Task: estimate the DFT (LDA) result for MgMoIr2 (P4/mmm).
Answer: cell volume 57.76 Å³ and number of atoms in the cell 4

Task: estimate the DFT-r2SCAN result for Ac2AuAs2O (C2/m, #12).
Answer: cell volume (24 atoms) 585.4 Å³ and volume per atom 24.39 Å³

Q: What does PET-OMat-S (machine-learned potential) give for LaPtAs (P-6m2)?
A: The cell volume (Z = 1) is 68.04 Å³ and the volume per atom is 22.68 Å³.

Task: estimate the r²SCAN+rVV10 result for C16H17NO3S2 (P-1, #2).
Answer: cell volume 739.4 Å³ and number of atoms in the cell 78

Q: What does DFT-PBEsol give for half-Heusler LiAlSi?
A: The cell volume is 204.8 Å³ and the number of atoms in the cell is 12.

Task: estimate the DFT-r2SCAN result for ScCr2HfS6 (R3, #146).
Answer: cell volume (hexagonal axes, 30 atoms) 585.6 Å³ and volume per atom 19.52 Å³

Task: estimate the r²SCAN+rVV10 result for InZrCl4F (C2/m, #12).
Answer: cell volume 350.6 Å³, number of formula units Z 2 and volume per atom 25.04 Å³

Task: estimate the r²SCAN+rVV10 result for C6H3Li2N3O7 (P21, #4).
Answer: cell volume (42 atoms) 426.3 Å³